Computed values

- Ga2Te3 (Cc): r2SCAN+rVV10 average volume per atom 31.4 Å^3/atom
- cubic Mg$_{3}$Al (Pm$\bar{3}$m): r2SCAN shortest Mg–Al bond length 3.08 Å, Mg–Mg nearest-neighbor distance 3.08 Å
- tetragonal Hf$_{2}$TiIn (I4/mmm): r2SCAN average volume per atom 20.6 Å^3/atom
- orthorhombic Cr$_{4}$Sb$_{2}$P$_{3}$ (Pmn2$_{1}$): r2SCAN+rVV10 average volume per atom 17.0 Å^3/atom
- PrNi2Si2 (I4/mmm): r2SCAN Re ε$_{r}$ at 633 nm wavelength -0.04, imaginary part of the dielectric function at 633 nm 9.1
- rhombohedral germanium arsenide (R3m): r2SCAN+rVV10 ratio of bulk to shear moduli (K/G) 1.42, longitudinal sound velocity v$_{L}$ 3.72 km/s, shear wave velocity 2.24 km/s, average acoustic velocity 2.48 km/s, θ$_{D}$ 255 K, minimal lattice thermal conductivity (k$_{min}$) 0.55 W/(m·K)
- hexagonal Nd$_{3}$CoGaSe$_{7}$ (P6$_{3}$): r2SCAN (remark: 4f levels left out) calculated band gap 0.94 eV
- MnRuSi2 (P4/mmm): r2SCAN reflectivity for light of wavelength 450 nm 51 %, reflectivity for light of wavelength 550 nm 40 %, reflectivity for light of wavelength 633 nm 36 %, reflectivity for light of wavelength 650 nm 34 %